Computed values

Formula & Symmetry & Case & Method & Remark & Result \\
\hline
RbCaVO4 & P21/m & - & DD-r²SCANH with spin-orbit coupling & - & theoretical energy band gap 7.79 eV \\
Eu$_{2}$Mn(BO$_{3}$)$_{2}$ & C2/m, #12 & - & r²SCAN+U shifted to the HSE06 gap & - & refractive index for 589 nm light polarised parallel to the b-axis 2.02; refractive index for 589 nm light polarised parallel to the c-axis 2.02; index of refraction for 589 nm light polarized perpendicular to the bc-plane 2.15 \\
Tl$_{3}$SrZn$_{2}$F$_{9}$ & P$\bar{3}$m1, #164 & - & DFT-HSE06 & - & theoretical minimum vertical gap between the valence and conduction bands 5.26 eV; theoretical electronic band gap E$_{g}$ with SOC included 4.99 eV; theoretical smallest same-k valence-to-conduction gap with SOC 5.07 eV \\
SrZr$_{4}$Te$_{8}$ & C2/m, #12 & - & DFT-HSE06 & - & theoretical energy band gap 0.00 eV \\
tetragonal Ti$_{5}$Si$_{4}$(001)/tetragonal Ba$_{2}$ZnN$_{2}$(001) contact & - & - & r²SCAN+rVV10 with HSE06 band edges & this method failed a lab check: a barrier's change between two metals on one substrate & n-type Schottky barrier -0.0571 eV; p-type Schottky barrier 1.24 eV \\
CuBSeS & Cc, #9 & - & DFT-r2SCAN & - & electron effective mass along the b axis 0.38 m0; conduction-band effective mass at 3° from the a axis 0.38 m0; m$_{e}$* (3° from c*) 0.73 m0 \\
In$_{x}$Ga$_{1-x}$Sb (x = 0.9375)/In$_{x}$Ga$_{1-x}$Sb (x = 0.375) interface, strained to In$_{0.6875}$Al$_{0.3125}$Sb (110) & - & - & HSE06+SOC & a layer has next to no gap & conduction band offset E$_{c}$(second layer) − E$_{c}$(first layer) -0.212 eV; theoretical energy gap of the second layer -0.105 eV \\
WTe$_{2}$ & R3m, #160 & T/K = 300 & r²SCAN+rVV10 & - & κ$_{ph}$ ∥ a 27 W/(m K); LTC along the b-axis 27 W/(m K); κ$_{ph}$ ∥ c 1.8 W/(m K) \\
K$_{2}$Cd$_{2}$F$_{2}$Br$_{3}$Cl & Pm, #6 & - & SevenNet-0+D3(BJ) (machine-learned potential) & - & bulk elastic modulus 17 GPa \\
tetragonal MoO$_{2}$ & - & +2.4% shear, axes [110] and [001] & SevenNet-l3i5 (machine-learned potential) & - & softest optical mode frequency at q = 0 (negative if unstable) 124.0 cm⁻¹ \\
Li$_{9}$NS$_{3}$ & Pm$\bar{3}$m, #221 & T/K = 300 & DFT-r2SCAN & - & ω at 50% κ$_{ph}$ accumulation (100 nm grains) 106 cm⁻¹; ω at 90% κ$_{ph}$ accumulation (100 nm grains) 326 cm⁻¹ \\
LiCeZnAs$_{2}$ & P3m1, #156 & - & DFT-HSE06 & - & theoretical energy band gap 1.11 eV \\
Nb4Zn3 & P6/mmm & - & DFT-r2SCAN & - & formation energy per atom -0.17 eV per atom \\
ordered Ba$_{0.5}$Sr$_{2.5}$Bi$_{2}$ & C2/m, #12 & - & r²SCAN+rVV10 & metallic, and in good metals electrons carry most of the heat & B/G 1.98; longitudinal wave velocity 2.83 km s⁻¹; shear sound velocity 1.55 km s⁻¹; mean sound velocity v$_{m}$ 1.73 km s⁻¹; Debye temperature T$_{D}$ 149 K; minimum lattice thermal conductivity 0.28 W/(m K) \\
Sc$_{4}$SiTe$_{3}$(100) & I4/mmm, #139 & film thickness 11.4 Å & DFT-HSE06 & - & density of electronic states g(E) within roughly 0.2 eV on either side of the Fermi level 0.367 states/eV per atom \\
Mg$_{5}$Ga$_{6}$ & P6$_{3}$/mcm, #193 & - & DFT-r2SCAN & - & unscreened Drude plasma frequency ħω_p 6.09 eV; unscreened plasma energy (minimum over polarisation directions) 4.29 eV; first (lowest) plasmon energy 13.11 eV; plasmonic quality factor −ε$_{1}$/ε$_{2}$ at 633 nm 0.43; α$_{s}$ (opaque sample) 25 %; visible transmittance T$_{vis}$ at a film thickness of 10 nm 11 % \\
AuZr$_{4}$N$_{2}$ & Cmcm, #63 & - & DFT-r2SCAN & - & average Bader volume of Zr 14.5 Å3; average Bader volume of Au 28.0 Å3; average Bader volume of N 13.3 Å3 \\
Ba2HfTiO6 & P4mm & Al on Ti's site, in the growth that favours it most & r²SCAN with HSE06 band edges & - & defect formation energy at the valence band maximum (q = +1) 0.87 eV; defect formation energy at the valence band maximum (q = -1) 2.25 eV \\
Y$_{3}$TaPd$_{12}$ & P4/mmm, #123 & - & DFT-r2SCAN & - & formation energy per atom -0.80 eV per atom \\
Cd$_{3}$BeS$_{4}$ & I$\bar{4}$2m, #121 & S$_\text{Cd}$ center, crystallographic site 2a located at 0, 0, 0 & r²SCAN with HSE06 band edges & further charges may be stable & (+3/+1) defect level above the top of the valence band 0.30 eV; (+3/+1) defect level below the bottom of the conduction band 2.41 eV; (+1/0) defect level above the top of the valence band 0.68 eV; donor ionization energy (+1/0) 2.03 eV; acceptor ionization energy (0/−1) 1.87 eV; (0/−1) defect level below the bottom of the conduction band 0.83 eV \\
Hf$_{4}$N & Cmmm, #65 & - & DFT-PBEsol & - & softest optical mode frequency at q = 0 (negative if unstable) 19.18 cm⁻¹ \\
chalcopyrite ZnSnSb$_{2}$(110)/orthorhombic MgTi$_{2}$O$_{5}$(001) interface & - & - & r²SCAN+rVV10 & - & work of separation 0.38 J/m²; minimum atom–atom distance between film and substrate 2.05 angstrom; interface dipole 1.34 eV \\
Ca$_{6}$GaN$_{5}$ & P6$_{3}$/mcm, #193 & neutral Va$_\text{Ga}$ center, Ga-rich chemical potentials & DFT-r2SCAN & - & energy of formation 4.39 eV \\
cubic ScPt$_{3}$(111)/hexagonal BN(0001) interface & - & - & r²SCAN+rVV10 & this method failed a lab check: work of separation & work of separation 0.55 J/m² \\
ZnCr$_{2}$F$_{12}$ & P$\bar{1}$, #2 & - & r²SCAN+SOC & - & total spin magnetisation (μ₀M_spin) 0.13 T \\
ordered Nb$_{3}$Sn$_{0.25}$Ge$_{0.75}$(2$\bar{1}$0) & P$\bar{1}$, #2 & - & DFT-r2SCAN & - & γ$_{surf}$ 1.94 J/m² \\
Cs$_{4}$ZnSe$_{3}$(10$\bar{1}$) & P2$_{1}$/m, #11 & - & r²SCAN+rVV10 & - & γ$_{surf}$ 0.23 J/m² \\
Cs$_{2}$SrP$_{4}$O$_{12}$ & I$\bar{4}$, #82 & - & DFT-r2SCAN & - & principal EFG component V$_{zz}$ at the Cs site -8.21 ×10²¹ V/m²; EFG asymmetry (Cs) 0.23; Cs quadrupolar coupling constant C$_{Q}$ (absolute value) 0.681 MHz; highest zero-field quadrupole resonance frequency of the Cs nuclei 0.145 MHz; principal EFG component V$_{zz}$ at the Sr site -2.48 ×10²¹ V/m²; EFG asymmetry (Sr) 0.00 \\
Li$_{6}$CrO$_{5}$Br & I$\bar{4}$m2, #119 & - & r²SCAN+U shifted to the HSE06 gap & - & static refractive index n(0) 1.80; optical dielectric constant 3.25; 589 nm refractive index 1.85; photon energy hν at the 1 per micron onset of direct absorption 2.46 eV; theoretical absorption onset relative to the band gap 0.13 eV; photon energy hν at the 10 per micron onset of direct absorption 4.15 eV \\
cubic GaP(110)/scheelite CaWO$_{4}$(001) interface, coincidence cell 2 & - & - & r²SCAN+rVV10 & - & work of separation 0.582 J/m²; minimum atom–atom distance between film and substrate 2.05 angstrom; interface dipole 0.430 eV \\
K$_{2}$YbMgBi$_{2}$ & P$\bar{4}$m2, #115 & T/K = 600 & r²SCAN+rVV10 & - & median free path ℓ of the phonons that carry heat 19 nm; median velocity of the phonons responsible for heat conduction 1.4 km s⁻¹; median lifetime of heat-carrying phonons 12 ps \\
trigonal SiO$_{2}$(01$\bar{1}$1)/cubic CdS(110) interface & - & - & r²SCAN+rVV10 & - & minimum atom–atom distance between film and substrate 2.03 angstrom \\